DFT results

CsAc2(IO6)(O2) (P2/m) was studied in r²SCAN, where its r2SCAN gap without the coupling equals 2.46 eV. La2IrS5 (Pbam) was studied in r²SCAN (remark: metallic, and in good metals electrons carry most of the heat), where its bulk over shear modulus equals 2.16, its longitudinal sound speed equals 4.67 km/s, its transverse sound speed equals 2.50 km/s, its mean sound speed equals 2.79 km/s, its Debye temperature equals 299 K and its minimum lattice thermal conductivity equals 0.70 W/(m K). Within r²SCAN, Y2Pd3Ga5 (Ibam) is found to have a states at the Fermi level of 0.45 per eV per atom. Co5ZnAl2B2 (P4/mbm) was studied in r²SCAN, where its mean Bader charge (Co) equals -0.60 e, its mean Bader charge (Zn) equals 0.06 e, its mean Bader charge (Al) equals 2.06 e and its mean Bader charge (B) equals -0.59 e. MnTi2GeO6 (R3) was studied in r²SCAN+U, where its highest phonon frequency equals 712 cm-1, its highest longitudinal phonon frequency at gamma equals 709 cm-1, its mean phonon frequency equals 331 cm-1, its Debye temperature of the mean phonon frequency equals 636 K and its zero point energy equals 61.6 meV/atom. Within r²SCAN, ScPtZn11 (C2/m) is found to have an interband ε2 (3 eV) of 21 and an interband ε2 (5 eV) of 5.3. Within r²SCAN, Pd8SnAs2 (C2/m) is found to have a resistivity times mean free path along worst axis of 18.1 ×10⁻¹⁶ Ω m². ErHS (P-6m2) was studied in r²SCAN, where its volume equals 14.5 Å³ per atom. BaSiTe3 (P-1) was studied in r²SCAN+rVV10, where its theoretical least direct gap equals 1.20 eV and its theoretical band gap with spin-orbit coupling equals 1.09 eV. A silicon-on-boron substitution in λ-PrBO3 was studied in r²SCAN with HSE06 band edges, where its emission width at 300 K (hole capture at charge 0) equals 0.86 eV. Within r²SCAN, Ca5SiO4(AsO4)2 (P212121) is found to have a hole mass (along b) of 40 m_e and a hole mass (along a) of 41 m_e. Within r²SCAN+rVV10, orthorhombic Ag2BaSnSe4(001) grown on cubic NaF(100) is found to have a work of separation of 0.22 J/m², a shortest distance across of 2.74 Å and an interface dipole of 0.43 eV. CrRhAs2 (Pmc21) was studied in r²SCAN, where its electrons per atom (filled shells, As 4p) equals 3.5 and its band centre from the Fermi level (filled shells, As 4p) equals -4.26 eV. ilmenite CdTiO3 (R-3) (gap: G0W0, wavelength: 633, pitch: 285, height: 316) was studied in Meep, on r²SCAN with the gap of G₀W₀@r²SCAN, where its efficiency of a flat lens's zone at 633 nm equals 38.3 %. Within r²SCAN, SrMgH4 (Cmc21) (remark: signs depend on the cell's orientation) is found to have a piezoelectric strain coefficient (d15) of -1.7 pC/N, a piezoelectric strain coefficient (d24) of 7.7 pC/N, a piezoelectric strain coefficient (d31) of 9.6 pC/N, a piezoelectric strain coefficient (d32) of 2.9 pC/N and a piezoelectric strain coefficient (d33) of -19.3 pC/N. ordered Cd0.5Zn0.5Sb2 (P212121) was studied in r²SCAN, where its density equals 5.50 g/cm³, its energy above competing phases equals 11 meV/atom and its cohesive energy equals 2.19 eV/atom.